Computed values

[HSE] K2SrNb6Cl18 (10-11) [R-3], outermost layer a half-occupied layer of Sr, subsurface Cl, from the bulk band edges: E_vac − E_CBM = 3.74 eV
[r²SCAN] Mn2Fe4GeSi [P-4m2]: ε″ (interband, 0.5 eV) = 52, ε″ (interband, 0.75 eV) = 29, ε″ (interband, 1 eV) = 26, ε″ (interband, 1.25 eV) = 23, ε″ (interband, 1.5 eV) = 22, ε″ (interband, 2 eV) = 18
[r²SCAN] Pd15AlSn4 [P4/mmm]: real relative permittivity (n² − k²) at 633 nm = -8.2, dielectric loss factor ε″ at 633 nm wavelength = 34
[HSE] Ba2IrH5 [I4mm]: min. optical phonon freq. at Γ (imag. as negative) = 87.71 cm-1
[r²SCAN + spin-orbit coupling] GaAl3N4 [Cm], mobile holes (h⁺): maximum power factor per unit relaxation time (PF/τ) at 300 K = 13 ×10¹⁰ W/(m K² s), maximum power factor per unit relaxation time (PF/τ) at 600 K = 40 ×10¹⁰ W/(m K² s), maximum power factor per unit relaxation time (PF/τ) at 900 K = 65 ×10¹⁰ W/(m K² s)
[r²SCAN] CrAu6In [P4/mmm], spins ferromagnetic: unit-cell parameter a = 4.157 Å, unit cell dimension c = 8.241 Å, mass per unit volume = 15.73 g/cc, ⟨d_NN⟩ = 2.895 Å
[the study of a defect in HSE06 (with r²SCAN's lattice and size correction)] rock-salt CaO [Fm-3m], V on Ca's site: HSE06 donor ionization energy = 2.19 eV, ionisation energy of the defect's deepest level with respect to the nearer band edge (HSE06) = 2.19 eV
[r²SCAN+rVV10] CsSb4Cl13 [I-4]: Cl 3p-band center vs. VBM (occupied states) = -1.66 eV
[r²SCAN] Ni20Ga3B6 [Fm-3m]: directionally averaged linear thermal expansion coefficient α_L at 100 K = 5.0 10⁻⁶/K, directionally averaged linear thermal expansion coefficient α_L at 200 K = 8.6 10⁻⁶/K, directionally averaged linear thermal expansion coefficient α_L at 300 K = 10.1 10⁻⁶/K, directionally averaged linear thermal expansion coefficient α_L at 400 K = 10.8 10⁻⁶/K, directionally averaged linear thermal expansion coefficient α_L at 500 K = 11.2 10⁻⁶/K, directionally averaged linear thermal expansion coefficient α_L at 700 K = 11.6 10⁻⁶/K
[r²SCAN] Na2GeTeO6 [P-31c], at 600 K: a-axis phonon thermal conductivity κ_ph = 5.0 W m-1 K-1, κ_ph ∥ b = 5.0 W m-1 K-1, lattice thermal conductivity along [001] = 1.7 W m-1 K-1
[r²SCAN] GdRhSi [Pnma]: plasma frequency = 2.30 eV, Fermi velocity v_F (rms) = 2.95 ×10⁵ m/s, λ × ρ_0 = 29.6 ×10⁻¹⁶ Ω m², min. plasma freq. = 1.74 eV, largest principal plasma frequency = 2.82 eV, ρ × λ (best axis) = 19.3 ×10⁻¹⁶ Ω m²
[r²SCAN] RuRh2Al8 [Immm]: plasma frequency = 3.63 eV, Fermi velocity v_F (rms) = 5.31 ×10⁵ m/s, λ × ρ_0 = 21.4 ×10⁻¹⁶ Ω m², min. plasma freq. = 2.96 eV, largest principal plasma frequency = 4.27 eV, ρ × λ (best axis) = 18.0 ×10⁻¹⁶ Ω m²
[HSE] NiPd3Se8 [C2/m]: calculated VBM–CBM gap = 0.00 eV
[r²SCAN] InAl2Sb3 [Pmn2_1]: mass per unit volume = 4.722 g/cc, ⟨d_NN⟩ = 2.696 Å, unit-cell parameter a = 4.456 Å, cell length b = 13.40 Å, unit cell dimension c = 6.291 Å, mean Sb-site bond distance (CN = 4) = 2.731 Å
[a learned potential, on a structure that the potential relaxed and DFT didn't] Mg3ReN4 [I4/mmm]: volume after relaxation with a machine-learning interatomic potential instead of DFT = 9.72 Å3/atom, E_f (MLIP energy and geometry, not DFT-relaxed) = -0.550 eV/atom, MLP-predicted formation energy with respect to competing phases for a structure relaxed by the MLP only, without DFT = 90 meV per atom
[r²SCAN] Sc2SiSe [Cmcm]: nearest-neighbour Si–Si distance = 2.52 Å, shortest Sc–Se bond length = 2.70 Å, shortest Sc–Si bond length = 2.72 Å